Computed values

YBiOS2 [Ima2] by vdW-DF3-opt1 -> cell volume V (20 atoms) 404.1 Å³
monoclinic AmO8I2 [P2_1/c, monoclinic] by r2SCAN+rVV10 -> cell volume V 342.3 Å³, number of formula units Z 2
monoclinic BiSbSe2Cl2 [Pm, monoclinic] by MACE-MPA-0+D3(BJ) (machine-learned potential) -> cell volume V (6 atoms) 175.4 Å³
Ni3Te2Se4 [C2/m] by GGA-PBEsol -> cell volume V 334.4 Å³, number of formula units Z 2
cubic Fe4VZr [F-43m, cubic] by r²SCAN -> cell volume V (24 atoms) 332.4 Å³
orthorhombic SnLu2S5 [Pmmn, orthorhombic] by r²SCAN -> cell volume V 400.5 Å³, number of atoms in the cell 16
SrNi4PtSb3 [Amm2] by r²SCAN -> cell volume V 665.6 Å³, number of formula units Z 4
Ga2Au2Sn [P3m1] by GGA-PBEsol -> cell volume V (Z = 1) 104.7 Å³
hexagonal YbLiSi [P-6m2, hexagonal] by MACE-MPA-0 (machine-learned potential) -> cell volume V 184.6 Å³, number of formula units Z 3, volume per atom 20.51 Å³
LaNi8 [R3m] by r²SCAN -> cell volume V (hexagonal axes, 54 atoms) 719.3 Å³
Ni3Os2Al6 [Immm] by r²SCAN -> cell volume V (Z = 2) 292.4 Å³, volume per atom 13.29 Å³
orthorhombic AuNaRbAs [Ama2, orthorhombic] by LDA -> cell volume V 422.5 Å³, number of formula units Z 4
rhombohedral CSi7 [R-3m, rhombohedral] by GGA-PBEsol -> cell volume V (hexagonal axes, Z = 6) 881.1 Å³, volume per atom 18.36 Å³
MgZnSi2O6 [Pbca] by r2SCAN+rVV10 -> cell volume V 848.0 Å³, number of atoms in the cell 80
TiPdGe [F-43m] by GGA-PBEsol -> cell volume V (Z = 4) 203.7 Å³
rhombohedral Ga2PSb [R3m, rhombohedral] by GGA-PBE -> cell volume V (hexagonal axes, 12 atoms) 304.2 Å³, volume per atom 25.35 Å³
monoclinic Al4Ga2N5As [Cm, monoclinic] by GGA-PBEsol -> cell volume V (24 atoms) 296.3 Å³, volume per atom 12.35 Å³
10H-SiC [P3m1, trigonal] by PET-MAD-S 1.6 (machine-learned potential) -> cell volume V 207.0 Å³, number of atoms in the cell 20
ScHf2Rh3 [P4/mmm] by LDA -> cell volume V 97.29 Å³, number of atoms in the cell 6
calomel (HgCl) by r2SCAN0 -> cell volume V (8 atoms) 227.3 Å³, volume per atom 28.41 Å³
monoclinic Al4Pd3CuZr4 [P2/m, monoclinic] by GGA-PBEsol -> cell volume V 198.3 Å³, number of formula units Z 1
Mg3ZnO4 [R-3m] by LDA -> cell volume V (hexagonal axes) 220.6 Å³, number of atoms in the cell 24
hcp Pr by r²SCAN -> cell volume V 74.84 Å³, number of atoms in the cell 2, volume per atom 37.42 Å³
triclinic TiNbO7P [P1, triclinic] by r²SCAN -> cell volume V (Z = 1) 114.7 Å³
monoclinic Pb2P2S7 [C2, monoclinic] by GGA-PBE (remark: doubtful: it relaxed to a cell whose proportions differ from the given one's by over 8%) -> cell volume V (Z = 2) 601.8 Å³, volume per atom 27.35 Å³
orthorhombic NbTiGe4 [F222, orthorhombic] by PET-OMat-S (machine-learned potential) -> cell volume V (24 atoms) 392.8 Å³
tetragonal AlZn2CuTe4 [I-42m, tetragonal] by r2SCAN+rVV10 -> cell volume V 442.7 Å³, number of formula units Z 2, volume per atom 27.67 Å³
monoclinic Ti2NaI6 [C2, monoclinic] by r2SCAN+U+rVV10 -> cell volume V 638.5 Å³, number of atoms in the cell 18
trigonal Sn3SeTe2 [P3m1, trigonal] by LDA -> cell volume V 172.9 Å³, number of atoms in the cell 6
rhombohedral ScSiS3 [R-3, rhombohedral] by SevenNet-0+D3(BJ) (machine-learned potential) -> cell volume V (hexagonal axes, 30 atoms) 610.5 Å³, volume per atom 20.35 Å³
monoclinic TiZrS4 [C2/m, monoclinic] by LDA -> cell volume V 482.1 Å³, number of atoms in the cell 24
hexagonal Hf7N [P6_3/mmc, hexagonal] by r²SCAN -> cell volume V (16 atoms) 316.5 Å³